Computed values

Within derived from strained cells' stresses (r²SCAN+rVV10), KSbTe2 (R-3m, no. 166) (temperature: 600, carriers: holes, doping: 19) is found to have a vL of 3.3 km s⁻¹. Li2ThSb2 (P-3m1, no. 164) (temperature: 600, carriers: holes, doping: 19) was studied in derived from strained cells' stresses (r²SCAN+rVV10), where its vL equals 3.7 km s⁻¹.